## CaSe2O5 in Pbcn, orthorhombic
r2SCAN results
gap slope with pressure: 13.5 meV/GPa
calculated gap slope with log volume: -0.61 eV
calculated least direct gap slope with log volume: -0.61 eV
hydrostatic bulk modulus: 45.2 GPa